Simulation summary

LaAuPb (F-43m, cubic)
functional: r²SCAN
magnetic moment: 0.00 μB/formula unit

Li2ReI6 (P-31m, trigonal)
functional: rVV10
remark: not the ground state
magnetic moment: 3.00 μB/formula unit

Zn5Al2S8 (I-4m2)
functional: r²SCAN+rVV10
magnetic moment: 0.00 μB/formula unit

half-Heusler NbCoSb (F-43m, cubic)
functional: r²SCAN
magnetic moment: 1.0 μB/formula unit

CaMnRuP2 (F222)
functional: SOGGA11
remark: another spin order may be lower
magnetic moment: 0.62 μB/formula unit

antiperovskite La3InN (Pm-3m)
functional: r²SCAN
magnetic moment: 0.00 μB/formula unit

SrAg3Au2 (P4/nmm, tetragonal)
functional: r²SCAN+rVV10
magnetic moment: 0.00 μB/formula unit

Sc4PtGa3 (Pmm2, orthorhombic)
functional: r²SCAN
magnetic moment: 0.00 μB/formula unit

SiSe2 (I-42d, tetragonal)
functional: HSE
magnetic moment: 0.00 μB/formula unit

La2MnPt4Sb3 (P-4m2, tetragonal)
functional: r²SCAN
magnetic moment: 0.00 μB/formula unit

TiIrSn (F-43m, cubic)
functional: r²SCAN
magnetic moment: 1.0 μB/formula unit

Ni4PdPtIr2O16 (Cmm2, orthorhombic)
functional: r²SCAN
magnetic moment: 6.63 μB/formula unit